Ba2Mg2Ga (space group C2/c, #15), (001) surface plane, 11.2 Å film by PBEsol => surface energy 0.60 J m-2
Y8C3N (space group R-3m, #166) by PBEsol => modulus of elasticity in shear 35 GPa, modulus of elasticity in tension 89 GPa
SrLiSb (space group P-6m2, #187) by MVS => calculated smallest valence-to-conduction band gap at the same k-point 1.811 eV
Tl4SiS4 (space group Cc) by HSEsol => calculated direct gap E_g^dir 2.74 eV, density 6.59 g cm⁻³, ΔE vs. competing phases -24 meV per atom; vs lab value: Tl4SiS4 (monoclinic): density = 6.59 g/cm³ (calculated from lattice parameters, X-ray)